Computed values

## hcp Au (P63/mmc), +1% uniaxial strain along [11-20], other dimensions held
DFT-r2SCAN results
lowest optical phonon at the zone centre (negative if imaginary): 32.40 cm⁻¹

## GaSbSe (Cm, No. 8), under 1 GPa pressure
r²SCAN+rVV10 results
volume: 28.3 Å³/atom

## Ti (0001)/BaTi2O5 (001) junction
r²SCAN+rVV10 results
shortest distance across: 1.92 Å
interface dipole: 2.72 eV

## Rh2SnBi (Pmc2_1, No. 26)
DFT-r2SCAN results
field gradient Vzz (Sn): 12.8 ×10²¹ V/m²
field gradient's asymmetry (Sn): 0.56
field gradient Vzz (Bi): 20.9 ×10²¹ V/m²
field gradient's asymmetry (Bi): 0.84
quadrupole coupling size (Bi): 213 MHz
highest NQR line (Bi): 33.3 MHz